First-principles data

amorphous InGeSeS (atomic ratio In:Ge:Se:S = 11:48:16:25) | r2SCAN+rVV10 (remark: a learned potential made the glass) | harmonic heat capacity at 100 K: 0.235 J/(g K) | harmonic heat capacity at 150 K: 0.290 J/(g K) | harmonic heat capacity at 200 K: 0.319 J/(g K) | harmonic heat capacity at 250 K: 0.334 J/(g K) | harmonic heat capacity at room temperature: 0.343 J/(g K) | harmonic heat capacity at 400 K: 0.353 J/(g K)
YCo9Al2 in P4/mbm | r2SCAN | nearest-neighbour Co–Co distance: 2.25 Å | nearest-neighbour bond length d(Co–Al): 2.55 Å | nearest-neighbour bond length d(Y–Co): 2.98 Å
LaBi3Mn8O20 in Pm | r2SCAN+U | modulus of rigidity (G): 72.9 GPa | Young's modulus E: 188 GPa | Poisson's coefficient ν: 0.29 | density ρ: 6.73 g/cm3 | K: 141 GPa | A_U: 0.36
NpS in Fm-3m | PBEsol | mean Fermi speed: 1.145 10⁵ m/s | spin polarization P close to the Fermi level: 78.48 % | arithmetic mean of the Voigt and Reuss shear moduli: 55.62 GPa | isotropic Young's modulus in the Voigt–Reuss–Hill (VRH) scheme: 143.4 GPa | elastic stiffness constant C11: 321.6 GPa | elastic stiffness constant C12: 9.67 GPa
MoTlOCl4 in C2, -1.5% biaxial strain in the (100) plane | HSE06 | total magnetic moment per atom: 0.14 μ_B/atom
Na2CoSe2 in Ibam, double counting: following, kelvin: 600 | r2SCAN+DMFT at 600 K, paramagnetic | DMFT-calculated electronic gap of the paramagnet: 3.0 eV | max. long-lived local moment m_z (DMFT, PM phase): 2.79 μB | largest equal-time local moment ⟨m_z²⟩^(1/2) from dynamical mean-field theory (DMFT): 2.83 μB
BiGaO3 in Pcca | r2SCAN | hole effective mass in the Fröhlich model: 1.4 m0 | m_e* (Fröhlich model): 0.36 m0
Ba3MgGe2 in Ibam, calculated at 600 K | r2SCAN | median MFP of heat-carrying phonons: 14 nm | median speed of heat-carrying phonons: 1.7 km/s | median heat-carrier lifetime: 8.0 ps
UO3 in Pm-3m, n-type carriers | r2SCAN + spin-orbit coupling (remark: The undoped crystal's own electrons and holes change the coefficient by 10 μV/K or more up to 10¹⁹ per cm³ at 900 K, and the second set's often at heavier doping and lower temperature too. Those values, of which some even have their sign reversed, hang on the gap, and on giving electrons and holes the same relaxation time. r2SCAN usually makes a gap too narrow. HSE06 gives these bands a gap of 2.39 eV) | Seebeck coefficient (1e+18 cm⁻³ doping, 900 K): 346 μV/K | Seebeck coefficient (1e+19 cm⁻³ doping, 900 K): -551 μV/K | Seebeck coefficient (1e+20 cm⁻³ doping, 900 K): -449 μV/K | Seebeck coefficient (1e+21 cm⁻³ doping, 900 K): -262 μV/K
BiCl3 in Pnma | r2SCAN+rVV10 | mean Bi Bader volume: 20.5 Å3 | mean Cl Bader volume: 27.8 Å3
Na3YbCl6 in R3 | r2SCAN+rVV10 | energy above the convex hull: 0.0 meV atom⁻¹ | energy of cohesion: 3.61 eV atom⁻¹ | density ρ: 3.02 g/cm3 | SOC-corrected formation energy: -2.266 eV atom⁻¹
HfZrMo2N4 in P2/m | PBEsol | a-axis lattice constant: 5.051 Å | b-axis length: 2.959 Å | c-axis lattice parameter: 5.767 Å | density ρ: 9.971 g/cm3 | average nearest-neighbor distance: 2.198 Å | angle between the a and c axes of the conventional cell: 90.09 deg
RuCuAl in I4mm | r2SCAN | N(E) within ~0.2 eV of E_F: 0.955 states/eV per atom | mean Fermi speed: 2.997 10⁵ m/s | isotropically averaged Drude plasma energy: 4.794 eV | intraband plasma energy for polarisation parallel to the basal plane: 5.086 eV | c-axis Drude plasma frequency: 4.148 eV | ⟨ρλ⟩ (orientational average): 7.785 10⁻¹⁶ Ω m²
Ta(CN2)N in P4_2/m | r2SCAN+rVV10 | total magnetic moment per atom: 0.00 μ_B/atom
BaLaCuO3 in Cmcm, (100)-oriented surface, BaLaCuO3 termination above BaLaCuO3, from the bulk band edges | r2SCAN | surface ionization energy: 3.48 eV
HfSi2O6 in C2/c | r2SCAN + spin-orbit coupling | spin-splitting energy ΔE (VB): 0.00 meV | valence-band spin-splitting constant: 0.00 eV Å | conduction-band spin splitting Δ_c: 0.00 meV | conduction-band spin-splitting coefficient α: 0.00 eV Å
KNbO2 in P63/mmc, temperature: 300 | Boltzmann equation in r2SCAN | orientation-averaged phonon thermal conductivity at room temperature from r²SCAN Boltzmann transport calculations: 27.56 W m-1 K-1 | minimum over directions of the r2SCAN lattice thermal conductivity (LTC) at room temperature: 10.08 W m-1 K-1 | lattice thermal conductivity anisotropy κ_max/κ_min at room temperature (r2SCAN): 3.6 | r2SCAN average phonon linewidth-to-frequency ratio at room temperature: 0.7 % | Wigner coherence term as a fraction of the total lattice thermal conductivity at room temperature (r2SCAN, Boltzmann transport): 0.00 %
LaRh4Ge6 in I-42m | r2SCAN | electric field gradient V_zz at La: 16.5 ×10²¹ V/m² | electric field gradient asymmetry η at the lanthanum nucleus: 0.00 | size of the La NMR quadrupolar coupling C_Q: 82.1 MHz | highest nuclear quadrupole resonance frequency of lanthanum: 17.6 MHz | electric field gradient V_zz at Rh: -4.00 ×10²¹ V/m² | electric field gradient asymmetry η at the rhodium nucleus: 0.73
Ca3MgSi2O8 in C2/c | r2SCAN | electron density-of-states effective mass: 0.50 m0 | conduction-band effective DOS at room temperature: 8.9e+18 cm⁻³ | splitting between the lowest and second-lowest conduction bands: 0.57 eV | hole effective mass m_h*: 5.9 m0 | DOS effective mass m*_DOS (holes): 12 m0 | 300 K effective density of valence-band states N_V: 1e+21 cm⁻³
Rb4NpO5 in I4 | r2SCAN | energy above the convex hull: 7 meV atom⁻¹ | energy of cohesion: 4.43 eV atom⁻¹ | density ρ: 5.29 g/cm3 | SOC-corrected formation energy: -2.301 eV atom⁻¹
YSc5N6 in C2/m, neutral scandium vacancy (V_Sc), 4g position, fractional coordinates 0, 0.33, 0, Sc-rich chemical potential | r2SCAN | E_form: 8.64 eV
MnPt3Zn2 in P4/mmm | r2SCAN | E_form: -0.68 eV atom⁻¹
SrHfS3 in C2/m | r2SCAN | C11: 82.4 GPa | C12: 29.0 GPa | C13: 38.7 GPa | C22: 134 GPa | C23: 28.9 GPa | C33: 76.2 GPa
SrGa2O4 in P2_1/c, manganese replacing gallium (Mn_Ga), 4e site, x = 0.22, y = 0.56, z = 0.37, in the growth limit that most favours the defect | r2SCAN with HSE06 band edges (remark: further charges may be stable) | formation energy at the VBM for charge state +2: -3.34 eV | formation energy at the VBM for charge state +1: -1.71 eV | formation energy at the VBM for charge state -1: 4.54 eV